Simulation summary

Calculations on Pt4Ni (space group I4/m) with PBEsol+DMFT yield a linear specific heat coefficient γ of 26.480 mJ/(mol K²).
With PBEsol+DMFT, we obtain for Hf4Fe3Co (space group Pmmm) a linear specific heat coefficient γ of 22.984 mJ/(mol K²).
With PBEsol+DMFT, we obtain for V2Sn3Se10 (space group P-3m1) (at 2 GPa) a linear specific heat coefficient γ of 83.12 mJ/(mol K²).
Calculations on a (11-20) thin film of BaPdAs (about 9 Å thick, with Pt for the outermost Pd) with PBEsol+DMFT yield a linear specific heat coefficient γ of 6.474 mJ/(mol K²).